Simulation summary

Within r²SCAN+U, Mg<sub>2</sub>MnO<sub>4</sub> (magnesium manganese oxide) (P4<sub>1</sub>22, tetragonal) is found to have a Mn 3d orbital occupancy per atom of 4.8, an occupied Mn 3d band center relative to the valence band maximum of -3.51 eV, an O 2p orbital occupancy per atom of 5.2 and an occupied O 2p band center relative to the valence band maximum of -2.19 eV.
Sn on the Ga site (4-fold site) in intermetallic La<sub>2</sub>Au<sub>4</sub>AgGa<sub>3</sub> (C222, orthorhombic) (sublattice concentration 1/9) was studied in MS0 (remark: doubtful: it includes the strain energy of another functional's geometry), where its substitution energy E<sub>sub</sub> equals -0.31 eV.